- Pd2Te3 (space group R-3c), S dopant on a Te site, 1 of 18 replaced: optB88-vdW DOS near EF (about ±0.4 eV) 0.536 states/eV per atom
- zincite (zinc oxide), Na dopant on a Zn site: DFT-HSE06 (remark: a level of Na_Zn may be missing) spin magnetic moment in the -1 charge state 0 Bohr magnetons